Calculated properties

## Li2Se(110)/CaZrO3(010)
r2SCAN+rVV10 results
separation work: 1.00 J/m^2
minimum interfacial distance: 1.87 Å
interface dipole Δ: 0.94 eV

## cubic GeTe(100)/SiGe(110)
r2SCAN+rVV10 results
separation work: 1.33 J/m^2
minimum interfacial distance: 2.39 Å
interface dipole Δ: -0.20 eV

## Mo3Al2C(110)/β-MoTe2(001)
r2SCAN+rVV10 results
separation work: 1.18 J/m^2
minimum interfacial distance: 2.57 Å
junction contact potential: -0.50 eV

## Zr3Al3C5(0001)/In(101)
r2SCAN+rVV10 results
separation work: 1.88 J/m^2
minimum interfacial distance: 2.77 Å
junction contact potential: -1.14 eV

## BaMg2Bi2(0001)/Ge(111)
r2SCAN+rVV10 results
separation work: 1.17 J/m^2
minimum interfacial distance: 2.67 Å
interface dipole Δ: -1.50 eV

## HfMo2(111)/Ta2GaC(0001)
r2SCAN+rVV10 results
separation work: 6.24 J/m^2
minimum interfacial distance: 2.80 Å
junction contact potential: -0.34 eV

## Pt3Sn(111) on O-ended PdCoO2(0001) (delafossite structure)
r2SCAN+rVV10 results
ideal work of separation (W_sep): 2.74 J/m^2
interfacial work of adhesion (bounded above by 2γ of the metal): 2.74 J/m^2
interfacial distance: 2.10 Å

## Fm-3m BaTe(100) on R-3m BaSiF6(10-10)
r2SCAN+rVV10 results
separation work: 0.388 J/m^2
minimum interfacial distance: 2.64 Å
interface dipole Δ: -0.161 eV

## Cu(111) bonded to WSi-ended W5Si3(110)
r2SCAN+rVV10 results
ideal work of separation (W_sep): 3.74 J/m^2
interfacial work of adhesion (bounded above by 2γ of the metal): 3.71 J/m^2
contact angle (CA): 0 °
interfacial distance: 1.86 Å

## Sn(100)/CoGe(100)
r2SCAN+rVV10 results
separation work: 1.85 J/m^2
minimum interfacial distance: 2.53 Å
junction contact potential: -0.732 eV

## YGa2(10-11)/MgAs4(101)
r2SCAN+rVV10 results
remark: this method failed a lab check: work of separation
separation work: 1.21 J/m^2

## TiB2(0001)/Ba4As2O(001), lattice match 3
r2SCAN+rVV10 results
remark: this method failed a lab check: work of separation
separation work: 1.65 J/m^2

## Rh(001) bonded to baddeleyite-structured HfO2(001)
r2SCAN+rVV10 results
remark: this method failed a lab check: a work of adhesion's change between two substrates
ideal work of separation (W_sep): 1.75 J/m^2
interfacial work of adhesion (bounded above by 2γ of the metal): 1.75 J/m^2
contact angle (CA): 116 °

## cubic La2O3(110)/CdSiAs2(110)
r2SCAN+rVV10 results
separation work: 1.47 J/m^2
minimum interfacial distance: 1.65 Å
interface dipole Δ: -2.97 eV

## MgS(100)/TlSe(110)
r2SCAN+rVV10 results
separation work: 0.241 J/m^2
minimum interfacial distance: 3.22 Å
interface dipole Δ: 0.0875 eV

## NiSi2(111)/WS2(0001)
r2SCAN+rVV10 results
remark: this method failed a lab check: work of separation
separation work: 0.390 J/m^2